First-principles data

When Pt2AlGaGe2 (P-4m2) is calculated with r²SCAN+SOC, the PtGaGe–PtAlGe mixing energy (F-43m endmembers as reference) is -0.699 meV per atom.